Within r²SCAN+U, CoCaTeO5 (space group C2/c, monoclinic) (remark: has imaginary modes) is found to have a softest phonon mode frequency (negative if unstable) of -50 cm⁻¹ and a maximum phonon frequency of 789 cm⁻¹.
Cu2La2SrO6 (space group I4/mmm, tetragonal) was studied in DFT-r2SCAN (remark: has imaginary modes), where its softest phonon mode frequency (negative if unstable) equals -73 cm⁻¹, its maximum phonon frequency equals 656 cm⁻¹ and its highest LO phonon frequency at Γ equals 656 cm⁻¹.
CrBa3S5 (space group P6_3/mcm, hexagonal) was studied in DFT-r2SCAN (remark: has imaginary modes), where its softest phonon mode frequency (negative if unstable) equals -141 cm⁻¹ and its maximum phonon frequency equals 327 cm⁻¹.
Al2FeF9 (space group P-3m1, trigonal) was studied in r²SCAN+U (remark: has imaginary modes), where its softest phonon mode frequency (negative if unstable) equals -63 cm⁻¹, its maximum phonon frequency equals 772 cm⁻¹ and its highest LO phonon frequency at Γ equals 772 cm⁻¹.
Ru3Sr2O10 (space group P-1, triclinic) was studied in DFT-r2SCAN (remark: has imaginary modes), where its softest phonon mode frequency (negative if unstable) equals -169 cm⁻¹, its maximum phonon frequency equals 768 cm⁻¹ and its highest LO phonon frequency at Γ equals 760 cm⁻¹.
V2SnBaO8 (space group C2/m, monoclinic) was studied in DFT-r2SCAN (remark: has imaginary modes), where its softest phonon mode frequency (negative if unstable) equals -37 cm⁻¹, its maximum phonon frequency equals 993 cm⁻¹ and its highest LO phonon frequency at Γ equals 993 cm⁻¹.
HfIn2F6 (space group C2/m, monoclinic) was studied in r²SCAN+rVV10 (remark: has imaginary modes), where its softest phonon mode frequency (negative if unstable) equals -20 cm⁻¹ and its maximum phonon frequency equals 596 cm⁻¹.
Ca3(PO4)2 (space group R-3m) was studied in DFT-r2SCAN (remark: has imaginary modes), where its softest phonon mode frequency (negative if unstable) equals -55 cm⁻¹, its maximum phonon frequency equals 1196 cm⁻¹ and its highest LO phonon frequency at Γ equals 1196 cm⁻¹.
Within DFT-r2SCAN, IrMgSr2O6 (space group Fm-3m, cubic) (remark: has imaginary modes) is found to have a softest phonon mode frequency (negative if unstable) of -105 cm⁻¹.
In2Sr3O5F2 (space group I4/mmm, tetragonal) was studied in DFT-r2SCAN (remark: has imaginary modes), where its softest phonon mode frequency (negative if unstable) equals -142 cm⁻¹, its maximum phonon frequency equals 745 cm⁻¹ and its highest LO phonon frequency at Γ equals 732 cm⁻¹.
Within r²SCAN+rVV10, BiAgSr (space group P6_3/mmc, hexagonal) (remark: has imaginary modes) is found to have a softest phonon mode frequency (negative if unstable) of -19 cm⁻¹.
Within DFT-r2SCAN, Rb3IO5 (space group Cmcm, orthorhombic) (remark: has imaginary modes) is found to have a softest phonon mode frequency (negative if unstable) of -31 cm⁻¹, a maximum phonon frequency of 781 cm⁻¹ and a highest LO phonon frequency at Γ of 781 cm⁻¹.